Computed values

Mg₂HgTe₃ in Cc, (010) slab, atoms: as cut
functional: HSE06, as a correction to r2SCAN+rVV10
surface IP (HSE06): 5.45 eV
E_vac − E_C (HSE06): 3.38 eV